{"compound": "RbIrSe2", "space_group": "P-3m1, No. 164", "method": "DFT (PBEsol)", "unit-cell volume (4 atoms) [Å³]": 95.78}
{"compound": "YScAu2Ge2", "space_group": "P3m1", "method": "AM05", "unit cell volume (6 atoms) [Å³]": 116.1}
{"compound": "Ti3MnCo4", "space_group": "R-3m", "method": "r2SCAN meta-GGA", "cell volume V (hexagonal axes, 24 atoms) [Å³]": 310.6, "volume per atom [Å³]": 12.94}
{"compound": "Nb5Zn", "space_group": "Cmmm, No. 65", "method": "PET-OMAD-S (machine-learned potential)", "volume of the unit cell [Å³]": 202.8, "number of formula units Z": 2}
{"compound": "RbMgBO3", "space_group": "P63/mmc, No. 194", "method": "DFT-LDA", "unit cell volume [Å³]": 134.7, "number of atoms in the cell": 12}
{"compound": "CePtSi", "space_group": "P-6m2, No. 187", "method": "r2SCAN meta-GGA", "unit-cell volume [Å³]": 63.51, "number of atoms in the cell": 3}
{"compound": "NaBiSe2", "space_group": "P4/mmm, No. 123", "method": "DFT (PBE)", "unit cell volume [Å³]": 105.7, "number of formula units Z": 1}
{"compound": "Zn3HgSe4", "space_group": "P-43m, No. 215", "method": "PET-MAD-S 1.6+D3(BJ) (machine-learned potential)", "unit-cell volume [Å³]": 191.6, "number of formula units Z": 1, "volume per atom [Å³]": 23.95}